Computed values

crystal, space group, method, result
PtAs, P-3m1, r²SCAN, density 11.56 g/cm^3; E_hull (compound itself excluded from the hull) 54 meV per atom; atomization energy per atom 4.67 eV per atom; Fermi-level density of states 0.36 per eV per atom
2D heterostructure SnS2/BiTeI, -, r²SCAN+rVV10, areal binding energy 11.15 meV/Å^2; interlayer distance 3.539 Å